{"compound": "C1 N3 Ta4", "space_group": "Cmm2", "method": "DFT (r2SCAN)", "electron-phonon mass enhancement parameter λ": 0.338, "electron mean free path at room temperature [nm]": 5.747}
{"compound": "Al1 Fe2", "space_group": "I4/mmm", "method": "DFT (r2SCAN)", "ratio of absorption cross-section to particle volume for a small sphere suspended in water at wavelengths of 400 to 700 nm [μm²/μm³]": 20, "ratio of absorption cross-section to particle volume for a small sphere suspended in water at wavelengths of 700 to 1350 nm [μm²/μm³]": 6.4}
{"compound": "Cl5 In1 Na2", "space_group": "Cmcm", "method": "r2SCAN+rVV10", "volume per atom [Å³/atom]": 27.7}
{"compound": "TiPd2Cu2", "space_group": "C2/m", "method": "DFT (r2SCAN)", "mean Bader basin volume V_Bader of Ti [Å³]": 9.5, "mean Bader basin volume V_Bader of Pd [Å³]": 16.9, "mean Bader basin volume V_Bader of Cu [Å³]": 12.5}
{"compound": "K4MnMo4O15", "space_group": "P-3", "method": "r2SCAN+U", "mean Bader charge on potassium atoms [e]": 0.88, "mean Bader charge on manganese atoms [e]": 1.62, "mean Bader charge on molybdenum atoms [e]": 2.76, "mean Bader charge on oxygen atoms [e]": -1.08}
{"compound": "GaAs", "system": "Sc migration by the vacancy mechanism, zinc-blende, on Ga's site, paired with a vacancy of Ga, charge -3", "method": "RPA+ on HSE06's orbitals", "remark": "this method missed its lab check", "3D migration barrier [eV]": 2.07}
{"compound": "As2 Ge1 O8 Sr1", "space_group": "C2/m", "system": "same cell size and shape as BaGeAs2O8", "method": "DFT (PBEsol)", "lowest q = 0 optical phonon frequency ν_opt (minus sign if imaginary) [cm^-1]": -34.02, "average high-frequency dielectric constant": 3.333, "isotropically averaged refractive index n(λ → ∞)": 1.826}
{"compound": "Nb3Ag", "space_group": "Pm-3n", "lab value": "Nb3Ag (phase not stated): band gap = 0 eV (a metal, no gap)", "method": "PBEsol+DMFT", "computed electronic band gap [eV]": 0.00}
{"compound": "Cs2 Cu2 Np1 Se4", "space_group": "C2/m", "method": "r2SCAN+rVV10", "energy above the convex hull [meV/atom]": 0.0, "E_coh [eV/atom]": 4.06, "density [g/cm³]": 6.38}
{"compound": "Fe3 Ti5", "space_group": "P4/mmm", "method": "DFT (r2SCAN)", "remark": "the magnetic order is undecided", "magnetization M [μB per atom]": 0.05}
{"compound": "As1 Ca1", "space_group": "P63/mmc", "method": "r2SCAN+rVV10", "Ca 3d contribution to N(E_F) in states per eV per Ca atom": 0.096, "As 4s contribution to N(E_F) in states per eV per As atom": 0.018, "As 4p contribution to N(E_F) in states per eV per As atom": 0.34}
{"compound": "Ca1 Mo5 O8 (011)", "space_group": "P21/c", "method": "DFT (r2SCAN)", "surface energy per unit area [J/m2]": 1.08}
{"compound": "Cs2CdV2O6Cl2", "space_group": "Cm", "method": "hybrid DFT (HSE06)", "electronic contribution to the dielectric constant": 3.07, "n": 1.75, "optical birefringence": 0.068, "normal-incidence reflectivity from ε_∞": 0.075, "electronic polarisability [Å³ per formula unit]": 26.8}
{"compound": "C17H13ClO6", "space_group": "P-1", "method": "r2SCAN+rVV10 shifted to the HSE06 gap", "energy at which direct absorption first reaches 1 per micrometre [eV]": 4.97, "computed optical absorption onset relative to E_g [eV]": 0.04, "energy at which direct absorption first reaches 10 per micrometre [eV]": 5.38, "direct absorption coefficient at 589 nm [per μm]": 0.00, "limiting efficiency of a 0.5-micrometre-thick solar cell based on the direct absorption spectrum [%]": 0.0}
{"compound": "Ba2 Ni1 P1", "space_group": "Imm2", "method": "r2SCAN+rVV10", "E_exf per unit area [meV/Å²]": 32.8, "per-atom exfoliation energy [meV/atom]": 146, "exfoliation energy for a more favorable stacking order [meV/Å²]": 35.5, "Fermi-level DOS of the isolated layer [per eV per atom]": 0.56, "vacuum level difference between the two sides of the monolayer [eV]": 0.14}
{"compound": "La7 S5 Sb1", "space_group": "Cmcm", "method": "r2SCAN+rVV10", "La 5d contribution to N(E_F) in states per eV per La atom": 0.85, "La 4f contribution to N(E_F) in states per eV per La atom": 0.14, "Sb 5s contribution to N(E_F) in states per eV per Sb atom": 0.005, "Sb 5p contribution to N(E_F) in states per eV per Sb atom": 0.070, "S 3p contribution to N(E_F) in states per eV per S atom": 0.056}
{"compound": "Sr3Bi2Se4Te2", "space_group": "R-3m", "system": "on the lattice of Sr3Bi2S4Te2", "method": "HSE06+D3(BJ)", "computed direct band gap [eV]": 1.062}
{"compound": "zinc metasilicate", "space_group": "Ibam", "system": "Te substituting for Zn (Te_Zn), site fraction 1/8", "method": "hybrid DFT (HSE06)", "lattice constant a [Å]": 9.771, "length of lattice vector b [Å]": 10.24, "lattice parameter c [Å]": 5.518, "mean dopant–neighbour distance over the 4 closest atoms [Å]": 2.226, "relative change in volume per atom [%]": -1.474}
{"compound": "Cr1 La3 O6 S3 W1 (11-20)", "space_group": "P63/m", "system": "terminated by half a plane of La over S", "method": "DFT (r2SCAN)", "azimuthally averaged tensile surface stress [N/m]": 0.6}
{"compound": "Ba5 F12 Tl2", "space_group": "R-3m", "method": "r2SCAN+rVV10", "E_form [eV/atom]": -3.71}
{"compound": "PrYb3S6", "space_group": "P21/m", "method": "r2SCAN+rVV10", "net magnetic moment excluding Pr 4f moments [μB per formula unit]": 0.00}
{"compound": "Sr2Pb2Cu2RuO8Cl", "space_group": "P4/mmm", "method": "r2SCAN+U", "volume per atom [Å³/atom]": 14.4}
{"compound": "Ca1 Ir1 O6 Zn2", "space_group": "C2/c", "method": "DFT (r2SCAN)", "unsigned on-site spin magnetic moment (Ir, w/ SOC) [μB]": 0.96}
{"compound": "Al1 Ga5 La12", "space_group": "Immm", "method": "DFT (r2SCAN)", "avg. spin mag. moment per Al integration sphere [μB]": 0.05}
{"compound": "yttrium sulfate hydroxide", "space_group": "P21/c", "method": "DFT (r2SCAN)", "electron effective mass at 18° from the normal to the ab plane [mₑ]": 6.2, "electron effective mass along a direction 18° from [100] [mₑ]": 6.8, "electron effective mass along the b axis [mₑ]": 9.1}
{"compound": "Ca1 Cu1 Se2 Te1 Y1", "space_group": "Cmcm", "system": "F substituting for Te (F_Te), in the growth environment that most promotes this defect", "method": "r2SCAN+rVV10 with HSE06 band edges", "remark": "further charges may be stable", "E_form (E_F at midgap) [eV]": 2.51}
{"compound": "C1 Hf1 N1 Zr1 (10-11)", "space_group": "R3m", "system": "terminated by half a plane of N over Hf and, on the other side, terminated by half a plane of N over Zr", "method": "DFT (r2SCAN)", "γ_avg [J/m2]": 2.62, "average tensile surface stress (τ_11 + τ_22)/2 [N/m]": -0.2}
{"compound": "O3 Sb1 Tl1", "space_group": "P-31c", "method": "r2SCAN+rVV10 and r2SCAN", "average ħω_LO [meV]": 41}
{"compound": "F8 Ge1 Sr2 (100)", "space_group": "C2/m", "system": "terminated by Sr over 3 F, from the bulk band edges", "method": "DFT (r2SCAN)", "surface EA [eV]": 0.50}
{"compound": "Ag1 Al3 As2 Se2", "space_group": "P-4m2", "method": "DFT (r2SCAN)", "E_form [eV/atom]": -0.67}
{"compound": "a-Ga–Ge–Se (25 at.% Ga, 14 at.% Ge and 61 at.% Se)", "method": "r2SCAN+rVV10", "remark": "a learned potential made the glass; this method failed its lab check; its conductivities tend to be low", "κ_AF(600 K) [W m-1 K-1]": 0.210}
{"compound": "Ag1 S1 Tl1", "space_group": "P4/nmm", "method": "MN12-L", "threshold energy for strong absorption (10 per micrometer) [eV]": 1.414, "reflectance at 589 nm [%]": 35.06, "optical constant n at 589 nm": 3.602, "imaginary part of the refractive index at 589 nm": 1.004, "optical constant n at 193 nm": 1.637, "imaginary part of the refractive index at 193 nm": 1.919}